Calculated properties

Formula  Symmetry  Case  Method  Remark  Result
K$_3$(SeO$_4$)F  I4/mcm  Ba at the K position ($\mathrm{Ba_{K}}$), lattice site 4a (0 0 0.25), growth environment most favourable for its incorporation  r2SCAN with HSE06 band edges  further charges may be stable  E$_{form}$ at the VBM (q = +1) -3.59 eV; E$_{form}$ at the VBM (q = -1) 6.62 eV
La$_3$CuSnS$_7$  P6$_3$  -  DFT (r2SCAN)  -  hole effective mass in the ab plane 1.5 mₑ; hole effective mass along c 6.4 mₑ
(110) Zr$_2$NbIn surface  P4/mmm  t$_{film}$ = 12.4 Å  DFT (r2SCAN)  -  WF 4.26 eV
TiTaWAl  F-43m  -  r2SCAN+SOC  -  density of electronic states g(E) within roughly 0.4 eV on either side of the Fermi level 0.548 states/eV per atom
ZrNbCo  Fddd  -  DFT (r2SCAN)  -  ρλ figure of merit along the worst transport axis 19.5 ×10⁻¹⁶ Ω m²
MgCoGe$_2$O$_6$  P-1  -  r2SCAN+U  -  C24 11.2 GPa; C25 -2.7 GPa; C26 -29.8 GPa; C34 10.1 GPa; C35 -30.7 GPa; C36 -3.1 GPa
trigonal Te(10-10)/tetragonal FeF$_2$(101) interface  -  -  r2SCAN+rVV10  -  W$_{sep}$ 0.474 J/m²; shortest interatomic distance across the interface 2.80 Å; interface dipole potential step ΔV -0.179 eV
Cu2AlBS4  I-4  +0.8% biaxial strain in the (001) plane  SevenNet-0 (machine-learned potential)  -  average volume per atom 16.5 A^3/atom
Ru$_2$Rh$_2$Al$_3$Sn$_2$  I4/mmm  -  DFT (r2SCAN)  -  theoretical density 8.54 g/cm³; cohesive energy per atom 5.16 eV/atom; total DOS at the Fermi energy 0.401 per eV per atom
Sc$_5$PS$_4$  Immm  -  DFT (r2SCAN)  -  C11 182 GPa; C12 35.3 GPa; C13 93.8 GPa; C22 252 GPa; C23 35.2 GPa; C33 181 GPa
β-YSF(10-10)/cubic Ge(100) interface, lattice match 2  -  -  r2SCAN+rVV10  -  W$_{sep}$ 0.687 J/m²; shortest interatomic distance across the interface 2.28 Å; interface dipole potential step ΔV 0.220 eV
GdTi$_{0.5}$Ga$_{0.5}$O$_3$  Pnma  random-alloy phase  r2SCAN+U  -  average volume per atom 11.6 A^3/atom
Ta3Ru  P4/mmm  -  DFT (r2SCAN)  -  principal component of the electric field gradient at the ruthenium site -6.93 ×10²¹ V/m²; electric field gradient asymmetry η at the ruthenium nucleus 0.00; unsigned quadrupole coupling constant (QCC) of Ru 77.0 MHz; highest nuclear quadrupole resonance frequency of ruthenium 23.1 MHz
La$_6$IrAg$_5$  Cmmm  -  DFT (r2SCAN)  -  mean atoms-in-molecules (AIM) charge on La 1.32 e; mean atoms-in-molecules (AIM) charge on Ir -2.11 e; mean atoms-in-molecules (AIM) charge on Ag -1.16 e
PtAg  Pmmn  -  mBEEF  -  E$_{form}$ 0.00 eV/atom
amorphous Sb28Se52Te20  -  -  r2SCAN+rVV10  a learned potential made the glass; this method failed its lab check; its conductivities tend to be low  600 K thermal conductivity by the Allen-Feldman (AF) method 0.170 W/m·K